Simulation summary

When Cs2FBr (R-3m) is calculated with DFT-HSE06, the heat of formation is -2.30 eV per atom. We ran r2SCAN+rVV10 on ZnLiP (#216) and found that its heat of formation is -0.64 eV per atom. When Ca3Cu2Zn (P4/mmm) is calculated with DFT-r2SCAN, the heat of formation is -0.06 eV per atom. When La8Sb3Te4Se (R-3m) is calculated with r2SCAN+rVV10, the heat of formation is -1.80 eV per atom. We ran r2SCAN+rVV10 on C9H7BrCl3N3 (#4) and found that its heat of formation is -0.02 eV per atom. We ran DFT-r2SCAN on Rh5LaP3 (#63) and found that its heat of formation is -0.98 eV per atom. We ran DFT-r2SCAN on Sn4PtBa (#63) and found that its heat of formation is -0.52 eV per atom. When ZrScSb2 (#166) is calculated with r2SCAN+rVV10, the heat of formation is -0.93 eV per atom. When HgK2Te2 (#12) is calculated with MS-PBEl (remark: doubtful: it includes the strain energy of another functional's geometry), the heat of formation is -0.81 eV per atom. We ran rev-vdW-DF2 on Sn2TeSe6 (#162) and found that its heat of formation is -0.23 eV per atom. We ran r2SCAN+rVV10 on C12H10N4O6 (#15) and found that its heat of formation is -0.07 eV per atom. When Ti7Mg2C7O2 (#139) is calculated with r2SCAN+rVV10, the heat of formation is -1.40 eV per atom. We ran DFT-r2SCAN on NdCo4B (P6/mmm) and found that its heat of formation is -0.13 eV per atom. We ran DFT-r2SCAN on GaCuPdMn (#216) and found that its heat of formation is -0.35 eV per atom. We ran r2SCAN+rVV10 on Ta10SeS3 (P4mm) and found that its heat of formation is -0.57 eV per atom. We ran DFT-r2SCAN on Bi5GaHg2 (#8) (remark: doubtful: it relaxed to a cell whose proportions differ from the given one's by over 8%) and found that its heat of formation is 0.14 eV per atom.